Simulation summary

* amorphous Hf82Zr10Al8 oxide: r²SCAN+rVV10 (remark: a learned potential made the glass) gravimetric density 8.727 g cm⁻³, modulus of elasticity 142.613 GPa, average cation coordination 6.351, mean nearest-neighbour bond distance 2.095 angstrom, energy of formation from the elements -3.677 eV per atom
* monoclinic Pb<sub>2</sub>MoO<sub>5</sub> [C2/m]: r2SCAN volumetric mass density 7.01 g cm⁻³, formation energy ΔE<sub>cp</sub> relative to the most competing phases -4 meV atom⁻¹, E<sub>coh</sub> per atom 4.98 eV per atom [measured: density = 7.1 g/cm³ (single crystal)]
* Y5Al2Ge [I4/mcm]: r2SCAN volumetric mass density 4.54 g cm⁻³
* Cu2Ga2O5 [P-1]: r2SCAN volumetric mass density 6.12 g cm⁻³, formation energy ΔE<sub>cp</sub> relative to the most competing phases 25 meV atom⁻¹, E<sub>coh</sub> per atom 4.55 eV per atom
* orthorhombic Ni<sub>5</sub>Ge<sub>2</sub> [Cccm]: r2SCAN volumetric mass density 9.00 g cm⁻³
* rhombohedral CsPt<sub>2</sub>S<sub>3</sub> [R-3m]: r2SCAN volumetric mass density 6.59 g cm⁻³, formation energy ΔE<sub>cp</sub> relative to the most competing phases -57 meV atom⁻¹, E<sub>coh</sub> per atom 4.32 eV per atom
* amorphous Al<sub>0.55</sub>B<sub>0.45</sub>O<sub>1.07</sub>N<sub>0.29</sub>: r²SCAN+rVV10 (remark: a learned potential made the glass) gravimetric density 2.708 g cm⁻³, modulus of elasticity 123.756 GPa, average cation coordination 3.853, mean nearest-neighbour bond distance 1.679 angstrom, energy of formation from the elements -2.479 eV per atom
* tetragonal Hg<sub>3</sub>BeS<sub>4</sub> [I-42m]: r²SCAN+rVV10 volumetric mass density 6.94 g cm⁻³, formation energy ΔE<sub>cp</sub> relative to the most competing phases 53 meV atom⁻¹, E<sub>coh</sub> per atom 2.72 eV per atom
* monoclinic Pb<sub>2</sub>MgZn<sub>3</sub>S<sub>6</sub> [Pm]: r2SCAN volumetric mass density 4.965 g cm⁻³, mean nearest-neighbour distance 2.430 angstrom, cell length a 6.797 angstrom, b 3.919 angstrom, unit cell dimension c 10.63 angstrom, conventional unit-cell parameter β 102.3 deg
* monoclinic Cu<sub>2</sub>ZnSiTe<sub>2</sub>S<sub>2</sub> [C2]: r²SCAN+rVV10 volumetric mass density 5.19 g cm⁻³, formation energy ΔE<sub>cp</sub> relative to the most competing phases 50 meV atom⁻¹, E<sub>coh</sub> per atom 3.64 eV per atom
* KTiTe2 [Cm]: r²SCAN+rVV10 volumetric mass density 4.79 g cm⁻³, formation energy ΔE<sub>cp</sub> relative to the most competing phases 4 meV atom⁻¹, E<sub>coh</sub> per atom 3.75 eV per atom
* rhombohedral BaGa [R-3m]: r2SCAN volumetric mass density 4.36 g cm⁻³, formation energy ΔE<sub>cp</sub> relative to the most competing phases 6 meV atom⁻¹, E<sub>coh</sub> per atom 2.92 eV per atom, N(E<sub>F</sub>) 0.30 per eV per atom